Computed values

Crystal & Space group & Theory & Remark & Result \\
\hline
WTeSe & P-6m2 & r2SCAN+rVV10 & - & cell volume V 138.7 Å³; number of atoms in the cell 6 \\
Ba$_4$Cl$_3$FAt$_4$ & I$\bar{4}$2m, tetragonal & rev-vdW-DF2 & - & cell volume V 853.3 Å³; number of formula units Z 2 \\
CoMn$_5$ & Cmmm, orthorhombic & PBEsol & doubtful & cell volume V (Z = 2) 127.0 Å³; volume per atom 10.58 Å³ \\
Co$_3$PtSi$_8$ & Cmmm, orthorhombic & SevenNet-0 (machine-learned potential) & - & cell volume V 328.8 Å³; number of atoms in the cell 24; volume per atom 13.70 Å³ \\
NiErSb$_2$ & P4/nmm, tetragonal & r2SCAN & - & cell volume V 173.8 Å³; number of atoms in the cell 8; volume per atom 21.73 Å³ \\
CaH$_2$ & Fm$\bar{3}$m, cubic & TM & - & cell volume V (12 atoms) 156.4 Å³ \\
Pd$_2$Sr$_2$Si$_3$Ge$_3$ & C2, monoclinic & PBEsol & - & cell volume V 382.6 Å³; number of formula units Z 2; volume per atom 19.13 Å³ \\
GeNCl & Pmn2$_1$, orthorhombic & rev-vdW-DF2 & - & cell volume V (Z = 2) 114.5 Å³; volume per atom 19.08 Å³ \\
Mn5Ge3O12 & I41/a & r2SCAN+U & - & cell volume V 1774 Å³; number of atoms in the cell 160 \\
TiHfK$_2$S$_4$ & P2/m, monoclinic & r2SCAN & - & cell volume V 170.8 Å³; number of atoms in the cell 8 \\
M'-TaYO$_4$ & - & r2SCAN & - & cell volume V (Z = 2) 147.7 Å³; volume per atom 12.31 Å³ \\
Mg2Pb3GeSn2S8 & C2/m & HSE06 & - & cell volume V 739.3 Å³; number of atoms in the cell 32 \\
V$_2$NbC$_2$ & R$\bar{3}$m, rhombohedral & r2SCAN & - & cell volume V (hexagonal axes) 166.9 Å³; number of formula units Z 3 \\
ScCuS$_2$ & P3m1, trigonal & r2SCANh & - & cell volume V 72.72 Å³; number of atoms in the cell 4 \\
Al$_2$NbTi & I4/mmm, tetragonal & r2SCAN & - & cell volume V 130.4 Å³; number of formula units Z 2 \\
NaC$_2$N$_2$Br & C2/m, monoclinic & WC & - & cell volume V (Z = 2) 224.7 Å³; volume per atom 18.72 Å³ \\
SnAuGd & F$\bar{4}$3m, cubic & r2SCAN & - & cell volume V 307.1 Å³; number of formula units Z 4 \\
SiP$_2$O$_7$ & P6$_3$/m, hexagonal & PET-OMAD-S (machine-learned potential) & - & cell volume V (Z = 2) 235.4 Å³; volume per atom 11.77 Å³ \\
Co$_{12}$Lu$_2$P$_7$ & P$\bar{6}$, hexagonal & PBE & - & cell volume V (Z = 1) 247.6 Å³; volume per atom 11.79 Å³ \\
Sn$_2$AuCo & P$\bar{3}$m1, trigonal & r2SCAN+rVV10 & - & cell volume V (4 atoms) 76.32 Å³ \\
Be & P6$_3$/mmc, hexagonal & PET-OMAD-S (machine-learned potential) & - & cell volume V 15.64 Å³; number of atoms in the cell 2; volume per atom 7.821 Å³ \\
TaNb3P4 & Imm2 & PBEsol & - & cell volume V 248.8 Å³; number of formula units Z 2 \\
MgSiO$_3$ & Pnma, orthorhombic & r2SCAN & - & cell volume V 171.2 Å³; number of atoms in the cell 20 \\
ZnTe & F-43m & r2SCAN & - & cell volume V 229.0 Å³; number of atoms in the cell 8 \\
MgYAg2 & Fm-3m & vdW-DF-cx & - & cell volume V 331.0 Å³; number of atoms in the cell 16; volume per atom 20.69 Å³ \\
In$_3$AsSe$_3$ & Amm2, orthorhombic & r2SCAN & - & cell volume V (Z = 2) 420.0 Å³ \\
RaRbF$_6$ & Pm$\bar{3}$, cubic & vdW-DF-cx & - & cell volume V (Z = 1) 140.3 Å³ \\
Ti$_4$TeO$_3$ & P$\bar{6}$m2, hexagonal & SevenNet-0 (machine-learned potential) & - & cell volume V 100.1 Å³; number of atoms in the cell 8; volume per atom 12.51 Å³ \\
AuRbCs$_4$O$_2$S & P4/mmm, tetragonal & AM05 & - & cell volume V (Z = 1) 315.3 Å³; volume per atom 35.03 Å³ \\
NaBiF₄ & R3̄m, #166 & r2SCAN & - & cell volume V (hexagonal axes) 268.4 Å³; number of atoms in the cell 18 \\
ScY$_2$ & C2/m, monoclinic & r2SCAN & - & cell volume V (12 atoms) 366.1 Å³ \\
Pb$_5$S$_2$SeTe$_2$ & C2/m, monoclinic & PBEsol & - & cell volume V 579.5 Å³; number of formula units Z 2 \\